Calculated properties

We ran DFT-LDA on Tl (Fm-3m) and found that its conventional cell volume (4 atoms) is 110.4 Å³.

When BiCuCa (P$\bar{6}$2m, hexagonal) is calculated with DFT (r2SCAN), the unit cell volume is 212.6 Å³ and the number of atoms in the cell is 9.

We ran DFT (r2SCAN) on InRuTi$_{2}$ (P4/mmm, tetragonal) and found that its volume of the conventional unit cell is 67.64 Å³, its number of formula units Z is 1 and its volume per atom is 16.91 Å³.

When CaGdNi2Zn (Imm2) is calculated with DFT (r2SCAN), the unit cell volume is 186.4 Å³ and the number of formula units Z is 2.